Q: What does vdW-DF2 give for Pd<sub>2</sub>Ti (I4/mmm, tetragonal) ([100] axis strained uniaxially by +3%) (remark: without LO-TO splitting)?
A: The ω<sub>max</sub>(Γ) is 188 1/cm.

Q: What does AM05 give for a sheet of Ga<sub>2</sub>In<sub>6</sub>Se<sub>7</sub>Te (remark: doubtful)?
A: The E<sub>vac</sub> − E<sub>CBM</sub> is 4.04 eV.

Task: estimate the r²SCAN result for GaNbSi (Fdd2, orthorhombic).
Answer: ρ 6.80 g/cm3, signed distance to the hull of all other phases (positive above) 96 meV per atom, cohesive energy of the solid 5.03 eV atom⁻¹ and DOS at the Fermi level 0.30 per eV per atom

Task: estimate the PET-OMat-S+D3(BJ) (machine-learned potential) result for GaIn<sub>3</sub>Se<sub>2</sub>Te<sub>2</sub> (R3m, rhombohedral) (under biaxial strain of +1.2% in the (0001) plane).
Answer: energy relative to the unstrained structure 1.908 meV per atom and average in-plane normal stress (+ tensile, − compressive) 0.820 GPa